Computed values

ZnIn4P4S (R3m) | r2SCAN with spin–orbit coupling (remark: The undoped crystal's own electrons and holes change the coefficient by 10 μV/K or more up to 10¹⁸ per cm³ at 900 K, and the second set's often at heavier doping and lower temperature too. Those values hang on the gap, and on giving electrons and holes the same relaxation time. r2SCAN usually makes a gap too narrow. HSE06 gives these bands a gap of 1.36 eV) | Seebeck coefficient α at 600 K without doping: -614 uV/K | Seebeck coefficient α at 900 K without doping: -404 uV/K
AgGaTeSe (I212121) | r2SCAN with spin–orbit coupling (remark: The undoped crystal's own electrons and holes change the coefficient by 10 μV/K or more up to 10¹⁸ per cm³ at 900 K, and the second set's often at heavier doping and lower temperature too. Those values hang on the gap, and on giving electrons and holes the same relaxation time. r2SCAN usually makes a gap too narrow. HSE06 gives these bands a gap of 1.18 eV) | Seebeck coefficient α at 600 K without doping: -441 uV/K | Seebeck coefficient α at 900 K without doping: -306 uV/K